1. Mo-Ir compound MoIr2 [P6/mmm, no. 191]: PBEsol volume of the unit cell (Z = 1) 43.98 Å³
2. chalcopyrite ZnSiP2 [I-42d]: r2SCAN volume of the unit cell (Z = 4) 302.4 Å³
3. HfZrSiGeO8 [I-4m2, no. 119]: SevenNet-0 (machine-learned potential) volume of the unit cell (24 atoms) 278.4 Å³
4. tantalum iron arsenide TaFeAs [P-62m, no. 189]: PET-OMat-S (machine-learned potential) volume of the unit cell (9 atoms) 126.7 Å³
5. lead zirconium tantalum selenide PbZrTa2Se8 [Cm, no. 8]: PBE volume of the unit cell 715.5 Å³, number of atoms in the cell 24
6. barium copper antimonide BaCu3Sb2 [C2/m, no. 12]: r2SCAN volume of the unit cell 538.1 Å³, number of atoms in the cell 24
7. S5O8Cl6 [C2, no. 5]: r2SCAN+D4 volume of the unit cell 779.0 Å³, number of formula units Z 2
8. Co-Pt-Ni compound Co3Pt3Ni2 [Pmm2, no. 25]: PBEsol volume of the unit cell 98.40 Å³, number of formula units Z 1, volume per atom 12.30 Å³
9. Li-Y-Sn compound LiYSn [P63mc, no. 186]: r2SCAN volume of the unit cell (6 atoms) 139.7 Å³
10. Ag3Br2Cl3 [Cm, no. 8]: PET-OMat-S (machine-learned potential) volume of the unit cell 453.6 Å³, number of formula units Z 2
11. Ca2Cr2Si2C [I4/mmm]: r2SCAN volume of the unit cell (Z = 2) 242.5 Å³, volume per atom 17.32 Å³
12. indium selenide In2Se [P-3m1, no. 164]: HSE06 volume of the unit cell (Z = 1) 84.65 Å³
13. magnesium copper silver antimonide Mg2CuAgSb2 [I-4c2, no. 120]: r2SCAN volume of the unit cell 1006 Å³, number of atoms in the cell 48
14. Ba5CAs2 [P1, no. 1]: r2SCAN volume of the unit cell 2518 Å³, number of formula units Z 8
15. pyrite-type MnSe2 [Pa-3, no. 205]: r2SCAN volume of the unit cell (Z = 4) 262.9 Å³, volume per atom 21.91 Å³
16. Al3NAs2 [I-4m2, no. 119]: PBEsol volume of the unit cell (Z = 2) 212.4 Å³
17. lithium strontium calcium antimonide Li4Sr2CaSb4 [Immm, no. 71]: r2SCAN volume of the unit cell (22 atoms) 553.1 Å³
18. L12 Pt3Zn [Pm-3m]: RPBE volume of the unit cell (Z = 1) 61.75 Å³
19. barium calcium nitride BaCaN [P3m1, no. 156]: r2SCAN+rVV10 volume of the unit cell (Z = 1) 85.89 Å³, volume per atom 28.63 Å³
20. Ba2CaHfZr2O9 [Amm2, no. 38]: PBE volume of the unit cell 443.9 Å³, number of formula units Z 2, volume per atom 14.80 Å³
21. tin sulfide SnS [P2/c, no. 13]: r2SCAN+rVV10 volume of the unit cell (32 atoms) 807.7 Å³
22. Sr5Tl3 [I4/mcm]: r2SCAN volume of the unit cell 1259 Å³, number of atoms in the cell 32, volume per atom 39.34 Å³
23. CeY3Ag8In4 [Pm-3m]: PBEsol volume of the unit cell 329.4 Å³, number of atoms in the cell 16
24. silver indium gallium selenide Ag3InGa2Se6 [I-4, no. 82]: r2SCAN+rVV10 volume of the unit cell (Z = 4) 1224 Å³
25. AgGa3P2Te2 [P-4m2, no. 115]: r2SCAN+rVV10 volume of the unit cell (Z = 1) 197.7 Å³
26. C4Br6 [C2/m, no. 12]: LDA volume of the unit cell 509.4 Å³, number of atoms in the cell 20, volume per atom 25.47 Å³
27. Mn-Al-Zn compound Mn2AlZn [P4/mmm, no. 123]: AM05 volume of the unit cell 50.67 Å³, number of atoms in the cell 4
28. Zn2PSb2As [Cc, no. 9]: PET-OMAD-S (machine-learned potential) volume of the unit cell (24 atoms) 597.5 Å³, volume per atom 24.90 Å³
29. cesium gold copper selenide Cs2AuCuSe2 [C2/m, no. 12]: HSE06 volume of the unit cell 473.7 Å³, number of atoms in the cell 12, volume per atom 39.48 Å³
30. lutetium nitride LuN [Fm-3m, no. 225]: LDA volume of the unit cell (Z = 4) 101.0 Å³
31. HfTi5Ge4 [P4/m]: mBEEF volume of the unit cell 162.7 Å³, number of atoms in the cell 10
32. chromium iron arsenide CrFe3As3 [P21/m, no. 11]: r2SCAN+rVV10 volume of the unit cell (Z = 2) 238.6 Å³